Calculated properties

At the r²SCAN level, Ge3SiO8 [P3221] shows a unit cell volume of 479.5 Å³ and a number of formula units Z of 3.

At the PET-OMAD-S (machine-learned potential) level, cubic ordered Al0.25In0.75Sb [P-43m, No. 215] shows a unit cell volume of 264.6 Å³, a number of atoms in the cell of 8 and a volume per atom of 33.08 Å³.

At the MACE-MPA-0+D3(BJ) (machine-learned potential) level, AlBN2 [P-6m2] shows a unit cell volume (4 atoms) of 45.13 Å³ and a volume per atom of 11.28 Å³.

At the GGA-PBEsol level, tetragonal Ac8Ru4O19 [P-4, No. 81] shows a unit cell volume of 491.7 Å³, a number of atoms in the cell of 31 and a volume per atom of 15.86 Å³.

At the r²SCAN level, KBaZn2Ge2 [P-3m1] shows a unit cell volume (Z = 1) of 165.7 Å³.

According to r2SCAN+rVV10, monoclinic Rb3Ce2YTe6 [C2/m, No. 12] has a unit cell volume (Z = 2) of 930.2 Å³.

At the GGA-PBEsol level, tetragonal ordered Mg0.75Cd0.125Zn0.125O [P4/mmm, No. 123] shows a unit cell volume (16 atoms) of 160.3 Å³.

At the GGA-PBE level, AlPt [R-3m] shows a unit cell volume (hexagonal axes, 6 atoms) of 90.83 Å³.

According to r²SCAN, orthorhombic MoP [Pnma, No. 62] has a unit cell volume of 116.2 Å³ and a number of formula units Z of 4.

According to GGA-PBEsol, Co2PdAu5Ni6 [C2] has a unit cell volume of 368.8 Å³ and a number of formula units Z of 2.

According to DFT-LDA, Al2B2P3As [P3m1] has a unit cell volume of 127.3 Å³ and a number of formula units Z of 1.

According to PET-MAD-S 1.6 (machine-learned potential), monoclinic BaSb2 [P21/m, No. 11] (remark: doubtful: it relaxed to a cell whose proportions differ from the given one's by over 8%) has a unit cell volume (6 atoms) of 217.1 Å³.